Computed values

| compound | theory | volume of the unit cell [Å³] | number of atoms in the cell |
|---|---|---|---|
| chalcopyrite lithium indium diselenide | DFT (r2SCAN) | 421.3 | 16 |